Simulation summary

According to r2SCAN+rVV10, Pd2PtBi4 in #12 has a volume of 24.2 Å³/atom.